With r²SCAN, we obtain for Sc2MnFe5B2 in P4/mbm a formation energy of -0.2 eV per atom. Calculations on HfZr3O8 in P-42m with r²SCAN yield a formation energy of -3.7 eV per atom. Calculations on Fe6CN2 in P-31m with SevenNet-0 (machine-learned potential) yield a formation energy of -0.1 eV per atom. With r2SCAN+rVV10, we obtain for CsPdPS4 in I4/mcm a formation energy of -0.7 eV per atom. With HSE06+D3, we obtain for TaWReSe6 in P1 a formation energy of -0.7 eV per atom. Calculations on LaNiCuSi2 in I-4m2 with r²SCAN yield a formation energy of -0.7 eV per atom. With r²SCAN, we obtain for CaGe4O9 in C2 a formation energy of -2.1 eV per atom. Calculations on Mg5Te4Se in P3m1 with r2SCAN+rVV10 yield a formation energy of -1.1 eV per atom.